First-principles data

Crystal	Symmetry	Functional	Result	expt.
Rb2ZrSe3	Cmc21	GGA-PBE	theoretical density 3.83 g/cm^3; energy relative to competing phases -161 meV per atom; cohesive energy (E_coh) 3.97 eV atom⁻¹	-
Mo(OH)3	P-1	GGA-PBE	theoretical density 4.16 g/cm^3; cohesive energy (E_coh) 4.37 eV atom⁻¹; DOS at E_F 0.06 per eV per atom	-
WMoO6 (tungsten molybdenum oxide)	P2_1	r²SCAN+rVV10	theoretical density 6.06 g/cm^3; cohesive energy (E_coh) 6.14 eV atom⁻¹	-
SrSn3Te4 (strontium tin telluride)	Pm-3m	GGA-PBEsol	theoretical density 6.089 g/cm^3; average nearest-neighbor distance 3.192 Å; unit cell dimension a 6.384 Å; average distance between Sn and its 6 nearest neighbours 3.192 Å; average distance between Sr and its 6 nearest neighbours 3.192 Å	-
KY2NiO5 (potassium yttrium nickel oxide)	Immm	r²SCAN+U	theoretical density 5.00 g/cm^3; energy relative to competing phases 34 meV per atom; DOS at E_F 0.28 per eV per atom	-
Y2BeB3	Pmm2	r²SCAN	theoretical density 4.60 g/cm^3; cohesive energy (E_coh) 5.53 eV atom⁻¹; DOS at E_F 0.374 per eV per atom	-
SnPbRb2Po4	I-42m	r²SCAN+rVV10	theoretical density 6.97 g/cm^3; cohesive energy (E_coh) 2.85 eV atom⁻¹	-
chalcopyrite FeCuSe2	-	r²SCAN	theoretical density 5.46 g/cm^3; energy relative to competing phases 29 meV per atom; cohesive energy (E_coh) 3.76 eV atom⁻¹	density = 5.45 g/cm³ (eskebornite, X-ray density)